Sn4Ge2SeTe5 (P3m1) by r²SCAN → K_0 30 GPa
SnAlSbO6 (P-31c) by r²SCAN → K_0 214 GPa
Sn3GeS4Se4 (Pm) by PET-OMat-S+D3(BJ) (machine-learned potential) → K_0 34 GPa
InCdMgCuSe4 (I-4) by r2SCAN+rVV10 → K_0 58 GPa
Au3Nd3As4 (I-43d) by r²SCAN → K_0 90 GPa
Pd2Pt2In (C2/c) by r²SCAN → K_0 194 GPa
GeAsSe (Pnna) by r2SCAN+rVV10 → K_0 28 GPa
InAl5As4Bi2 (P3m1) by PET-OMAD-S (machine-learned potential) → K_0 54 GPa